Computed values

## orthorhombic Pt3Ta2 [#63]
PBEsol results
cell volume: 318.1 Å³
number of atoms in the cell: 20

## α-elemental tin [#227]
GFN1-xTB (tight binding) results
cell volume (8 atoms): 275.5 Å³

## tetragonal SbSi2TaO8 [#119]
PBE results
conventional cell volume (24 atoms): 275.9 Å³

## trigonal K3Bi2P3O12 [#147]
HSEsol results
unit-cell volume (Z = 2): 605.2 Å³
volume per atom: 15.13 Å³

## Pd3S [Cmcm]
r2SCAN results
cell volume (Z = 4): 252.5 Å³

## tetragonal Al4YN5 [#87]
PBE results
cell volume (Z = 2): 198.8 Å³
volume per atom: 9.942 Å³

## cubic dilithium oxide [#225]
PBE results
unit cell volume: 99.12 Å³
number of atoms in the cell: 12

## tetragonal Al2Cu3Ta [#123]
SevenNet-0 (machine-learned potential) results
remark: doubtful: it relaxed to a cell whose proportions differ from the given one's by over 8%
cell volume V (6 atoms): 83.59 Å³

## tetragonal OsLiO2F2 [#109]
r2SCAN results
cell volume: 252.0 Å³
number of atoms in the cell: 24

## Pb3Zr2TiO9 [P3m1]
PBE+U results
conventional cell volume: 214.5 Å³
number of atoms in the cell: 15

## trigonal Hg2PdY3 [#164]
PET-OMAD-S (machine-learned potential) results
volume of the unit cell (Z = 1): 139.3 Å³

## hexagonal La4P2O3 [#187]
SevenNet-0+D3(BJ) (machine-learned potential) results
unit-cell volume (Z = 1): 193.5 Å³

## RhNi2Zn3 [P4/mmm]
HISS results
volume of the unit cell (6 atoms): 73.20 Å³

## trigonal Ce2CsAs3 [#164]
r²SCAN+rVV10 results
unit-cell volume (Z = 1): 187.1 Å³

## trigonal MoNbZr [#156]
PET-OMAD-S (machine-learned potential) results
volume of the conventional unit cell: 53.47 Å³
number of formula units Z: 1

## triclinic Np4CdO12 [#2]
r2SCAN results
unit cell volume (Z = 1): 279.0 Å³